Simulation summary

r2SCAN, without spin-orbit coupling, averaged at 300 K, over all directions predicts that MgMoN2 (P63/mmc) has an average effective mass of holes of 0.45 mₑ.
r2SCAN, averaged at 300 K, over all directions gives Ba2DySbO6 (Fm-3m) an average effective mass of holes of 2.23 mₑ.